Calculated properties

| crystal | symmetry | functional | remark | result |
|---|---|---|---|---|
| TaPdAu₂ | Pmmn, no. 59 | r²SCAN | - | cell volume V 132.2 Å³; number of atoms in the cell 8; volume per atom 16.53 Å³ |
| BiZn6IO12 | Pa-3 | r2SCAN+rVV10 | - | cell volume V 912.8 Å³; number of formula units Z 4 |
| 3R-ScCuO₂ | - | HSE | - | cell volume V (hexagonal axes, 12 atoms) 154.5 Å³ |
| tin(IV) oxide | Pnma, no. 62 | GGA-PBEsol | - | cell volume V 329.8 Å³; number of formula units Z 8 |
| Ca₂RhAgGa | Imm2, no. 44 | GAM | - | cell volume V 238.5 Å³; number of atoms in the cell 10 |
| Ag₂SiTe₃ | Imm2, no. 44 | r2SCAN+rVV10 | - | cell volume V (Z = 2) 359.3 Å³ |
| Fe4Co2PdNi | Amm2 | PET-OMat-S (machine-learned potential) | - | cell volume V 194.0 Å³; number of formula units Z 2 |
| GeSi₃ | P-4m2, no. 115 | r2SCAN-L | - | cell volume V 165.3 Å³; number of formula units Z 2 |
| MnInGaTe₄ | I-4, no. 82 | GGA-PBEsol | not the ground state | cell volume V 440.8 Å³; number of formula units Z 2 |
| NbSSe | P-3m1 | vdW-DF-cx | - | cell volume V 121.4 Å³; number of formula units Z 2; volume per atom 20.23 Å³ |
| CdIn | P-6m2, no. 187 | CHGNet 0.3.0 (machine-learned potential) | - | cell volume V (Z = 1) 50.66 Å³; volume per atom 25.33 Å³ |
| silicon(IV) selenide | P-3m1, no. 164 | r2SCAN+D4 | - | cell volume V (Z = 1) 65.20 Å³ |
| La₂Er₂In₂O | I4/mmm, no. 139 | SevenNet-l3i5 (machine-learned potential) | - | cell volume V (14 atoms) 377.5 Å³; volume per atom 26.97 Å³ |
| BaSrHfZrO₆ | Pmmm, no. 47 | GGA-PBEsol | - | cell volume V 142.3 Å³; number of formula units Z 1 |
| SrAu | Fm-3m, no. 225 | r²SCAN | - | cell volume V 255.9 Å³; number of atoms in the cell 8 |
| ScNi₄Ag | F-43m, no. 216 | PBEsol+U | - | cell volume V (24 atoms) 304.6 Å³ |
| Mn₂Fe₃Al₃ | Immm, no. 71 | r²SCAN | - | cell volume V (16 atoms) 209.9 Å³; volume per atom 13.12 Å³ |
| Ti₃VCN | Amm2, no. 38 | GGA-PBEsol | - | cell volume V (12 atoms) 142.9 Å³ |
| CaRh₂Sn | P4/mmm, no. 123 | r²SCAN | - | cell volume V (4 atoms) 69.80 Å³; volume per atom 17.45 Å³ |
| β-moly disilicide | P6₂22, no. 180 | GGA-PBE | - | cell volume V (Z = 3) 121.9 Å³; volume per atom 13.54 Å³ |
| SNF₃ | Pnma, no. 62 | rev-vdW-DF2 | doubtful: two programs disagree under rev-vdW-DF2 | cell volume V (Z = 4) 312.3 Å³ |
| Dy2Ru3Ge5 | P4/mnc | r²SCAN | - | cell volume V 687.2 Å³; number of formula units Z 4 |
| SrRhZnAl₂ | I4mm, no. 107 | optB88-vdW | - | cell volume V (10 atoms) 202.6 Å³; volume per atom 20.26 Å³ |
| Ga3Sc4BN8 | P3m1 | PET-OMat-S (machine-learned potential) | - | cell volume V (Z = 1) 201.0 Å³ |